LuPd2Cu (space group Pnma) | DFT (r2SCAN) | density 11.20 g cm⁻³ | energy above the convex hull of competing phases 106 meV atom⁻¹ | cohesive energy 4.75 eV atom⁻¹ | D(EF) 0.32 per eV per atom
Ca3Pd5Zn2 (space group P4/mbm) | DFT (r2SCAN) | plasma energy 4.37 eV | rms band velocity at the Fermi level 5.79 ×10⁵ m/s | electrical resistivity times electron MFP 16.2 ×10⁻¹⁶ Ω m² | minimum unscreened plasma frequency 3.84 eV | ωp,max 5.27 eV | electrical resistivity times electron mean free path (ρ·λ) for transport along the best axis 12.5 ×10⁻¹⁶ Ω m²
CaCoRhSi2 (space group I-4m2) | DFT (r2SCAN) | mean interband ε″ (800–2500 nm) 26
TaRu5Si4 (space group P4/mmm) | DFT (r2SCAN) (remark: metallic, and in good metals electrons carry most of the heat) | Pugh's ratio B/G 2.78 | longitudinal sound velocity 6.33 km s⁻¹ | transverse acoustic velocity 3.12 km s⁻¹ | average speed of sound 3.50 km s⁻¹ | Debye characteristic temperature 444 K | minimal lattice thermal conductivity (k_min) 1.3 W/m-K